At the DFT-PBEsol level, hafnium incorporated on the titanium sublattice in anti-rutile Ti2N (6.25% Hf substitution) shows a density of states within about 0.4 eV of the Fermi energy of 0.504 states/eV per atom. According to DFT-HSE06, p-type transport in rock-salt TmSb has a thermopower S with 1e+18 carriers/cm³ at 600 K of -9 μV/K, a thermopower S with 1e+19 carriers/cm³ at 600 K of -9 μV/K, a thermopower S with 1e+20 carriers/cm³ at 600 K of -8 μV/K and a thermopower S with 1e+21 carriers/cm³ at 600 K of 8 μV/K. According to DFT-PBEsol, HgZn2SeTe2 (No. 44) (uniaxially strained by +1% along [010], zero transverse strain) (remark: without LO-TO splitting) has a maximum zone-center phonon frequency (no LO-TO splitting) of 191 cm-1. According to r2SCAN+rVV10, Lu4C3 (I-43d) has a ΔH_f of -0.54 eV/atom. At the r2SCAN+rVV10 level, BaZnMnSe3 (No. 63) shows a V_zz at the Ba nucleus of -0.83 ×10²¹ V/m², an electric field gradient asymmetry η at the barium nucleus of 0.66, a size of the Ba NMR quadrupolar coupling C_Q of 4.74 MHz, a highest Ba NQR frequency of 2.53 MHz, a V_zz at the Zn nucleus of -2.61 ×10²¹ V/m² and an electric field gradient asymmetry η at the zinc nucleus of 0.53. According to DFT-r2SCAN, ScTiGe4 (No. 38) has a magnetic moment per atom of 0.00 μB/atom. At the linear response in r2SCAN level, Na4Cl (No. 166) shows an electron-phonon coupling constant λ (r2SCAN) of 0.27. According to DFT-r2SCAN, Ba2LaInO5 (No. 36) has a maximum polar-mode LO frequency ω_LO of 558 cm-1. At the DFT-PBEsol level, SrCd2Ga2 (No. 139) shows a product of resistivity and electron mean free path along the c direction of 11.24 10⁻¹⁶ Ω m². According to r2SCAN+U, GdFeGeO5 (No. 55) has a cell volume per atom of 11.5 Å3/atom. According to DFT-r2SCAN, AgGa4Al3 (No. 12) has an imaginary part of the interband dielectric function at 0.5 eV of 184, an imaginary part of the interband dielectric function at 0.75 eV of 120, an imaginary part of the interband dielectric function at 1 eV of 72, an imaginary part of the interband dielectric function at 1.25 eV of 50, an imaginary part of the interband dielectric function at 1.5 eV of 42 and an imaginary part of the interband dielectric function at 2 eV of 25. According to DFT-r2SCAN, Hf3Sn2S8 (C2/m) has a shear modulus of elasticity of 19.5 GPa, a modulus of elasticity in tension of 47.7 GPa, a lateral contraction ratio ν of 0.23, a calculated density of 5.28 g/cm^3, a hydrostatic bulk modulus of 22.5 GPa and an A^U of 2.1. According to DFT-r2SCAN, K2LiSnF6 (No. 166) has an in-plane (ab) electron effective mass of 0.99 mₑ and an effective mass of electrons along the crystallographic c axis of 6.2 mₑ. At the HSE06 with spin–orbit coupling level, holes in Al4(P2S6)3 (C2) shows a thermopower S with 1e+18 carriers/cm³ at 300 K of 625 μV/K, a thermopower S with 1e+19 carriers/cm³ at 300 K of 428 μV/K, a thermopower S with 1e+20 carriers/cm³ at 300 K of 238 μV/K and a thermopower S with 1e+21 carriers/cm³ at 300 K of 95 μV/K. At the PET-OMat-S (machine-learned potential) level, cadmium incorporated on the hafnium sublattice in 1T-HfTe2 (1 in every 9 substituted) (remark: doubtful: it includes the strain energy of another functional's geometry) shows a substitutional energy of 2.60 eV. At the r2SCAN with spin–orbit coupling level, Cr2Ni5Rh (Immm) shows an anisotropy constant K of 0.22 MJ/m³, a magnetic anisotropy energy (MAE) of 0.018 meV per magnetic atom, a magnetocrystalline anisotropy field μ₀H_A of 1.3 T, a dimensionless magnetic hardness (κ) of 1.22, an upper bound on (BH)_max of 37 kJ/m³ and a spin magnetisation of 0.43 T. According to r2SCAN with HSE06 band edges, chromium incorporated on the yttrium sublattice in YBO2Se (No. 36) (Δμ at the growth limit of lowest defect ΔH_f) (remark: further charges may be stable) has a formation energy at the VBM for charge state +3 of 2.68 eV, a formation energy at the VBM for charge state +2 of 2.17 eV, a formation energy at the VBM for charge state +1 of 2.16 eV, a formation energy at the VBM for charge state 0 of 1.91 eV, a formation energy at the VBM for charge state -1 of 3.63 eV and a formation energy at the VBM for charge state -2 of 6.84 eV. At the r2SCAN+rVV10 shifted to the HSE06 gap level, C17H11MnN5S2 (No. 15) shows a calculated absorption onset energy minus bandgap of 0.97 eV, a direct absorption edge (α = 10 μm⁻¹) of 4.28 eV, an α at 589 nm (direct transitions only) of 0.00 per μm and a theoretical maximum power conversion efficiency of a 0.5 μm thick solar cell from direct absorption of 1.5 %. According to DFT-r2SCAN, Sr2TeO5 (No. 19) has a cell volume per atom of 14.0 Å3/atom. According to DFT-HSE06, VAu (P2/m) (remark: doubtful: the cells may differ in a second way, such as a distortion that only some of them made, so their differences needn't come from the stated change) has a density of states within about 0.4 eV of the Fermi energy of 0.592 states/eV per atom and a maximum phonon frequency at Γ (simulation cell) of 257.4 cm-1. At the r2SCAN+rVV10 level, Sb13Si21Te66 glass (remark: a learned potential made the glass; its conductivities tend to be high) shows a Cahill-Pohl lower limit to the thermal conductivity at 300 K of 0.24 W/(m·K), a glass-limit thermal conductivity from Cahill's formula for T ≫ Θ_D of 0.24 W/(m·K), a longitudinal sound speed c_L of 2.23 km s⁻¹ and a shear wave velocity of 1.21 km s⁻¹. According to DFT-r2SCAN, Sc2Ag4Zn3 (No. 69) has an imaginary part of the interband dielectric function at 3 eV of 9.0 and an imaginary part of the interband dielectric function at 5 eV of 8.3. According to r2SCAN+rVV10, the InGaO3 (0001)/CsS (011) interface has a work of separation of 0.79 J m-2, a shortest interfacial contact distance of 2.33 angstrom and an interface dipole of 1.71 eV. According to DFT-r2SCAN, YZr2In (No. 123) has a minimum Y–In interatomic distance of 3.23 angstrom and a distance between nearest zirconium atoms of 3.23 angstrom.